DFT results

DFT (PBEsol) run on KAcCl4 [P4/mmm] finished: conventional cell volume = 178.0 Å³, number of formula units Z = 1
r2SCAN+rVV10 run on PbCd5O2(OH)6F4 [P1] finished: unit-cell volume (24 atoms) = 266.4 Å³
DFT (PBE) run on Fe11TiPr [Imm2, #44] finished: conventional cell volume (26 atoms) = 346.3 Å³
r2SCAN meta-GGA run on Ag5In3O4 [P2, #3] finished: unit-cell volume = 226.2 Å³, number of atoms in the cell = 12, volume per atom = 18.85 Å³
r2SCAN meta-GGA run on LuO2H [Pmn2_1, #31] finished: volume of the conventional unit cell = 86.96 Å³, number of atoms in the cell = 8
r2SCAN+rVV10 run on PaLiKTe3 [Cmcm, #63] finished: volume of the conventional unit cell (Z = 4) = 797.5 Å³
r2SCAN meta-GGA run on CdCl2-type ZnBr2 finished: unit-cell volume (hexagonal axes, Z = 3) = 238.3 Å³
DFT (PBE) run on TaSbV2O10 [P4, #75] finished: unit cell volume (Z = 1) = 185.6 Å³
r2SCAN meta-GGA run on SrCaC2O6 [R-3, #148] finished: cell volume (hexagonal axes) = 397.5 Å³, number of formula units Z = 3, volume per atom = 13.25 Å³
r2SCAN+rVV10 run on AgB2AsO6 [C2/c, #15] finished: unit cell volume = 466.0 Å³, number of formula units Z = 4
DFT (PBEsol) run on RuIr [P4/mmm] finished: unit cell volume = 27.35 Å³, number of formula units Z = 1
HSE06 hybrid DFT run on CuAuS [Cmcm] finished: unit cell volume = 257.3 Å³, number of formula units Z = 4, volume per atom = 21.44 Å³